Computed values

| Compound | Space group | Method | D$_{calc}$ [g/cm3] | Signed distance to the hull of all other phases (positive above) [meV/atom] | Cohesion energy [eV/atom] | N(E$_{F}$) [per eV per atom] |
|---|---|---|---|---|---|---|
| tetragonal lanthanum tantalum nitride La$_{3}$Ta$_{2}$N$_{6}$ | I4/mmm | GGA-PBE | 8.50 | -202 | 6.91 | 0.19 |